crystal; symmetry; functional; remark; result
PtIn2; Fm-3m; PET-OMAD-S (machine-learned potential); without LO-TO splitting; highest-frequency Γ mode without LO–TO splitting 137 cm⁻¹
monoclinic sodium antimony disulfide; C2/c; r²SCAN, of the electrons alone, at long wavelengths; -; "refractive index n 2.621; optical anisotropy Δn 0.583"